Hg2Th [P63/mmc, hexagonal]
functional: DFT (r2SCAN)
states at the Fermi level per eV per atom of its element (Th 6d): 0.47
states at the Fermi level per eV per atom of its element (Th 5f): 0.11
states at the Fermi level per eV per atom of its element (Hg 5d): 0.013